Calculated properties

CaGeC (space group P4/nmm, tetragonal) by SCAN → unit cell volume 108.1 Å³, number of atoms in the cell 6